Simulation summary

At the HSEsol level, ZnSb2Se (space group R3m) shows a volume of the unit cell (hexagonal axes, 12 atoms) of 337.0 Å³.
At the r2SCAN meta-GGA level, Na2Ge2O5 (space group P2_1/c) shows a volume of the unit cell of 506.9 Å³ and a number of formula units Z of 4.